DFT results

Formula & Symmetry & Method & Result \\
\hline
TlCaLaCl6 & P-31c & r2SCAN+rVV10 & energy above hull 84 meV/atom; cohesive energy 4.26 eV/atom; density 3.37 g/cm³; formation energy with spin-orbit coupling -2.389 eV/atom \\
Cs3LiBr4 & Pnma & r2SCAN+rVV10 & energy above hull 23 meV/atom; cohesive energy 3.19 eV/atom; density 3.99 g/cm³ \\
CuAsTe3 & Cmc21 & r2SCAN+rVV10 & energy above hull 56 meV/atom; cohesive energy 2.92 eV/atom; density 6.22 g/cm³; formation energy with spin-orbit coupling 0.028 eV/atom \\
KLi3TiO4 & P-1 & r2SCAN & energy above hull 0.0 meV/atom; cohesive energy 4.94 eV/atom; density 2.71 g/cm³ \\